r²SCAN+rVV10 run on α2-Ti3Al finished: cell volume (8 atoms) = 131.6 Å³
SevenNet-l3i5 (machine-learned potential) run on BaPbZr2O6 in Imm2, No. 44 finished: cell volume = 307.2 Å³, number of atoms in the cell = 20, volume per atom = 15.36 Å³
LDA run on AsF3 in Ama2, No. 40 finished: cell volume (Z = 4) = 227.0 Å³
PET-OMAD-S (machine-learned potential) run on HfSnO4 in I4_1/amd, No. 141 finished: cell volume (24 atoms) = 308.4 Å³, volume per atom = 12.85 Å³
GGA-PBE run on MgZn2Se3 in P3m1 finished: cell volume (Z = 1) = 151.4 Å³
GGA-PBEsol run on La2YScO6 in P2_1/c, No. 14 finished: cell volume = 280.3 Å³, number of atoms in the cell = 20, volume per atom = 14.02 Å³
r²SCAN run on Ca2PdPt5Al4 in Cmmm finished: cell volume = 423.3 Å³, number of atoms in the cell = 24, volume per atom = 17.64 Å³
SevenNet-0 (machine-learned potential) run on AuCdAlS3 in Cm, No. 8 finished: cell volume = 281.2 Å³, number of atoms in the cell = 12